With DFT-HSE06, we obtain for NaTl3In2Br6 (sodium thallium indium bromide) (space group C2/m, #12) a theoretical band gap Eg of 2.41 eV.
With DFT-HSE06, we obtain for GeMoO4 (space group I41md) a theoretical band gap Eg of 0.60 eV.
Calculations on NaSrAsO4 (space group Pnma, #62) with DFT-HSE06 yield a theoretical band gap Eg of 5.57 eV.
Calculations on Bi3PS3 (space group P2_1/m, #11) with r²SCAN+rVV10 yield a theoretical band gap Eg of 0.66 eV.